According to r2SCAN meta-GGA, AlFeTm (Amm2, no. 38) (remark: 4f moments left out) has a largest atomic magnetic moment of 2.75 μB, a magnetization of 0.16 T, a spin polarization ratio at the Fermi energy (absolute value) of 13 % and an energy of the lowest non-ferromagnetic order relative to the ferromagnetic state of -9 meV per magnetic atom. In the lab, AlFeTm (MgZn2 type, P63/mmc) shows a saturation moment per atom of 0.977 μB.

At the r2SCAN meta-GGA level, Au<sub>3</sub>CuPa<sub>2</sub> (P6/mmm, no. 191) (remark: the magnetic order is undecided) shows a largest atomic magnetic moment of 0.90 μB, a magnetization of 0.00 T, a spin polarization ratio at the Fermi energy (absolute value) of 6 % and an energy of the lowest non-ferromagnetic order relative to the ferromagnetic state of -6 meV per magnetic atom.

According to r²SCAN+rVV10, FeLa<sub>2</sub>S<sub>4</sub> (Fd-3m, no. 227) has a largest atomic magnetic moment of 3.42 μB, a magnetization of 0.00 T and an energy of the lowest non-ferromagnetic order relative to the ferromagnetic state of -6 meV per magnetic atom.

According to r²SCAN+U, Cu2NiGeO5 (C2/m) (remark: the magnetic order is undecided) has a largest atomic magnetic moment of 1.70 μB, a magnetization of 0.22 T and an energy of the lowest non-ferromagnetic order relative to the ferromagnetic state of -11 meV per magnetic atom.

At the r2SCAN meta-GGA level, AsNb<sub>6</sub>S<sub>6</sub>Se (Pm, no. 6) shows a largest atomic magnetic moment of 0.95 μB, a magnetization of 0.01 T and a spin polarization ratio at the Fermi energy (absolute value) of 12 %.

According to r2SCAN meta-GGA, Cr3ZnB (Cmcm) has a largest atomic magnetic moment of 2.65 μB, a magnetization of 0.33 T and a spin polarization ratio at the Fermi energy (absolute value) of 52 %.

According to r2SCAN meta-GGA, Os<sub>6</sub>Sc<sub>9</sub>Te<sub>2</sub> (P4mm, no. 99) (remark: the magnetic order is undecided) has a largest atomic magnetic moment of 0.19 μB, a magnetization of 0.00 T, a spin polarization ratio at the Fermi energy (absolute value) of 0.00 % and an energy of the lowest non-ferromagnetic order relative to the ferromagnetic state of -2 meV per magnetic atom.

At the r2SCAN meta-GGA level, Co<sub>2</sub>N<sub>2</sub>U (P-3m1, no. 164) (remark: the magnetic order is undecided) shows a largest atomic magnetic moment of 1.79 μB, a magnetization of 0.41 T, a spin polarization ratio at the Fermi energy (absolute value) of 100 % and an energy of the lowest non-ferromagnetic order relative to the ferromagnetic state of -7 meV per magnetic atom.

According to r²SCAN+U+rVV10, Cl<sub>12</sub>Ni<sub>2</sub>RuZr (P2/c, no. 13) (remark: the magnetic order is undecided) has a largest atomic magnetic moment of 1.66 μB, a magnetization of 0.06 T and an energy of the lowest non-ferromagnetic order relative to the ferromagnetic state of -10 meV per magnetic atom.

At the r2SCAN meta-GGA level, Al<sub>3</sub>Hf<sub>7</sub>TaY (P4mm, no. 99) (remark: the magnetic order is undecided) shows a largest atomic magnetic moment of 0.11 μB, a magnetization of 0.03 T, a spin polarization ratio at the Fermi energy (absolute value) of 1 % and an energy of the lowest non-ferromagnetic order relative to the ferromagnetic state of 1.2 meV per magnetic atom.

According to r2SCAN meta-GGA, AgGa<sub>3</sub>Y<sub>4</sub> (Imma, no. 74) (remark: the magnetic order is undecided) has a largest atomic magnetic moment of 0.11 μB, a magnetization of 0.05 T and a spin polarization ratio at the Fermi energy (absolute value) of 24 %.

At the r2SCAN meta-GGA level, Mn2FeB2 (P4/mbm) shows a largest atomic magnetic moment of 2.37 μB, a magnetization of 1.71 T, a spin polarization ratio at the Fermi energy (absolute value) of 43 % and an energy of the lowest non-ferromagnetic order relative to the ferromagnetic state of 50 meV per magnetic atom.

According to r²SCAN+rVV10, AgCs<sub>2</sub>Zn<sub>2</sub> (R-3m, no. 166) (remark: the magnetic order is undecided) has a largest atomic magnetic moment of 0.02 μB, a magnetization of 0.02 T and a spin polarization ratio at the Fermi energy (absolute value) of 22 %.

According to r²SCAN+U, Mn3VO4 (Cmmm) has a largest atomic magnetic moment of 4.26 μB, a magnetization of 0.00 T and an energy of the lowest non-ferromagnetic order relative to the ferromagnetic state of -116 meV per magnetic atom.

According to r²SCAN+U, CrGeMoO<sub>6</sub> (P-42<sub>1</sub>m, no. 113) has a largest atomic magnetic moment of 2.38 μB, a magnetization of 0.00 T and an energy of the lowest non-ferromagnetic order relative to the ferromagnetic state of -1 meV per magnetic atom.

According to r²SCAN+rVV10, CsCeZnTe3 (Cmcm) (remark: the magnetic order is undecided) has a largest atomic magnetic moment of 1.05 μB and a magnetization of 0.00 T.